Simulation summary

Task: estimate the r2SCAN meta-GGA result for Ru2CuAl3 (Cmmm).
Answer: convex hull distance ΔE_hull 0.0 meV atom⁻¹, E_coh per atom 5.21 eV per atom, electronic DOS g(EF) 0.32 per eV per atom, band-structure Sommerfeld coefficient γ_band 4.56 mJ/(mol K²) and volumetric mass density 7.32 g/cc